Calculated properties

- α-UO3 (P-3m1): r2SCAN volume of the conventional unit cell 51.14 Å³, number of formula units Z 1, volume per atom 12.79 Å³
- Hg4Te3Se (P-43m): PBEsol unit cell volume 265.4 Å³, number of atoms in the cell 8, volume per atom 33.17 Å³
- GaNbWO6 (P21/c): r2SCAN unit cell volume (Z = 4) 394.9 Å³
- NbGeAs (P4/nmm): r2SCAN volume of the conventional unit cell 102.0 Å³, number of formula units Z 2
- Cu2CdSnTe3S (Cm): HSE06+D3 cell volume V 425.0 Å³, number of formula units Z 2
- Ga3AlBSb5 (Imm2): PET-OMAD-S (machine-learned potential) unit cell volume (Z = 2) 524.5 Å³, volume per atom 26.23 Å³
- K3AsO3Se (P21/m): r2SCAN volume of the unit cell 352.5 Å³, number of formula units Z 2
- HfZr3Si3Ge (Pm): PBE unit cell volume 143.3 Å³, number of formula units Z 1
- Sb3Al2N5 (I-4m2): HSE06 volume of the unit cell (Z = 2) 291.5 Å³, volume per atom 14.57 Å³
- CaCo2Si5 (P4mm): r2SCAN conventional cell volume 115.7 Å³, number of atoms in the cell 8, volume per atom 14.46 Å³
- CoRuAs2 (P21/m): PET-OMat-S (machine-learned potential) cell volume (8 atoms) 117.1 Å³, volume per atom 14.64 Å³
- Ba3ZnPtO6 (R-3c): r2SCAN unit cell volume (hexagonal axes, 66 atoms) 1019 Å³, volume per atom 15.44 Å³